First-principles data

Sn3Rh9Lu3Si2 [P-62m, hexagonal] / r²SCAN / volume of the unit cell: 280.7 Å³ / number of formula units Z: 1
SrTl2O2 [R-3m, rhombohedral] / HSE06 / volume of the conventional unit cell (hexagonal axes, 15 atoms): 354.6 Å³ / volume per atom: 23.64 Å³
Ta5TiN3 [Cm] / GGA-PBE / volume of the unit cell: 239.0 Å³ / number of formula units Z: 2
Co4AsP3S4 [Cm, monoclinic] / PET-OMat-S (machine-learned potential) / unit cell volume: 334.8 Å³ / number of formula units Z: 2
Pd3In [Pmm2] / MS-PBEl / cell volume (4 atoms): 64.01 Å³
Ag3Au2 [P2/m, monoclinic] / r²SCAN / volume of the conventional unit cell: 174.0 Å³ / number of atoms in the cell: 10
HfCuSn [F-43m] / LDA / unit-cell volume: 221.5 Å³ / number of atoms in the cell: 12
LaAc2In [P4/mmm] / r2SCAN+rVV10 / volume of the conventional unit cell (4 atoms): 142.6 Å³
Ni5P2 [P6_3cm, hexagonal] / r²SCAN / cell volume V: 446.0 Å³ / number of formula units Z: 6
Zn3Be2Se2Te3 [Cm, monoclinic] / GGA-PBE / volume of the conventional unit cell: 489.2 Å³ / number of atoms in the cell: 20
MgAsH [Ama2, orthorhombic] / r²SCAN / volume of the conventional unit cell (Z = 4): 230.9 Å³ / volume per atom: 19.24 Å³
AgSbS [Pmn21] / PET-OMat-S (machine-learned potential) / volume of the conventional unit cell (Z = 2): 142.4 Å³
PbY3C [Pm-3m, cubic] / GGA-PBEsol / cell volume (Z = 1): 114.5 Å³ / volume per atom: 22.91 Å³
L12 Cu3Pd / rSCAN / unit cell volume (4 atoms): 49.83 Å³ / volume per atom: 12.46 Å³
SnAuCsS3 [P4/mcc, tetragonal] / r2SCAN+rVV10 / unit cell volume (48 atoms): 1419 Å³
L12 Ir3Ti / r²SCAN / cell volume V: 57.11 Å³ / number of atoms in the cell: 4